compound & symmetry & method & result \\
\hline
Cr3Si & Pm-3n & GGA-PBEsol & unit cell volume 88.96 Å³; number of atoms in the cell 8 \\
KClF$_2$ & R$\bar{3}$m, #166 & GGA-PBEsol & cell volume V (hexagonal axes, 12 atoms) 275.5 Å³; volume per atom 22.96 Å³ \\